Computed values

At the r2SCAN level, Sc2Rh3Ga [R-3m] shows a mass density of 7.98 g/cm3, a formation energy with respect to competing phases of 164 meV/atom, a cohesion energy of 5.41 eV per atom and a N(EF) of 0.47 per eV per atom.

According to r2SCAN+rVV10, Cd2Ga3P3Se2 [P63/mmc] has a mass density of 4.95 g/cm3, a formation energy with respect to competing phases of 333 meV/atom, a cohesion energy of 3.05 eV per atom and a N(EF) of 0.46 per eV per atom.